Computed values

Compound & Symmetry & Theory & Result \\
\hline
wurtzite boron phosphide & - & PET-MAD-S 1.6+D3(BJ) (machine-learned potential) & volume of the conventional unit cell (Z = 2) 46.30 Å³ \\
HfSiC2 & Pm & GGA-PBEsol & conventional cell volume 230.3 Å³; number of atoms in the cell 20; volume per atom 11.52 Å³ \\
Li2Er8H8S9 & R-3m & GGA-PBEsol & unit cell volume (hexagonal axes, Z = 3) 1138 Å³ \\
Cr6WO12 & R-3 & PBE+U & unit cell volume (hexagonal axes) 844.2 Å³; number of formula units Z 3 \\